Calculated properties

With r2SCAN, we obtain for BaBrHO (space group #62) a volume of 21.9 Å³/atom. Calculations on As<sub>4</sub>Se<sub>3</sub> (space group #166) with r²SCAN+rVV10 (remark: metallic, and in good metals electrons carry most of the heat) yield a bulk/shear modulus ratio of 1.56, a longitudinal acoustic velocity of 3.61 km s⁻¹, a transverse sound velocity of 2.12 km s⁻¹, a mean sound speed of 2.35 km s⁻¹, a Debye temp. of 246 K and a κ<sub>min</sub> of 0.54 W/(m·K). With r²SCAN+rVV10, we obtain for Bi<sub>4</sub>S<sub>7</sub>Sn (space group #164) (+2.4% [11-20] uniaxial strain, lateral dimensions fixed) an average nearest-neighbor distance of 2.783 angstrom, a minimum distance from S to its nearest neighbors of 2.719 angstrom and a longest S bond length in the first coordination shell of 3.008 angstrom. Calculations on Pb2BiSbTe5 (space group P1) (on the lattice of Sn2BiSbTe5) with HSEsol yield a calculated VBM–CBM gap of 0.49 eV.